DFT results

TiAt2 (#164) by r2SCAN+rVV10 → constant-volume heat capacity at 50 K 43.8 J/(mol K), constant-volume heat capacity at 100 K 61.8 J/(mol K), constant-volume heat capacity at 200 K 71.1 J/(mol K), constant-volume heat capacity at 298 K 72.9 J/(mol K), constant-volume heat capacity at 600 K 74.4 J/(mol K), constant-volume heat capacity at 1000 K 74.7 J/(mol K)
CuAu4 (#12) by r²SCAN → E_above_hull 16 meV atom⁻¹, cohesive energy per atom 3.53 eV atom⁻¹, DOS at the Fermi level 0.26 per eV per atom, unenhanced Sommerfeld coefficient γ 3.10 mJ/(mol K²), theoretical density 17.21 g/cm^3, ΔHf (incl. SOC) -0.015 eV atom⁻¹